Compound; Theory; Remark; Valence band offset ΔEv (positive if lower in the top layer) [eV]
1L-PdS₂/1L-PtTeS; r2SCAN+rVV10 with HSE06 band edges; this method failed a lab check: barrier for holes; -0.073
1L-SnS₂/1L-Bi₂Se₃; r2SCAN+rVV10 with HSE06 band edges; this method failed a lab check: barrier for holes; 0.968
SnSe2 on CdPSe3; r2SCAN+rVV10 with HSE06 band edges; this method failed a lab check: barrier for holes; 0.262